## Ba2AlSbSe5 in Cmc21, Al vacancy
r²SCAN+rVV10 with HSE06 band edges results
remark: further charges may be stable
emission width at 300 K (electron capture at charge -2): 0.37 eV

## K6Na2MnW6O24·12H2O in R-3m
r²SCAN+U results
energy above hull: 0.0 meV/atom
density: 3.77 g/cm³